Calculated properties

L10 AgSbTe₂
functional: r2SCAN
cell volume: 112.8 Å³
number of atoms in the cell: 4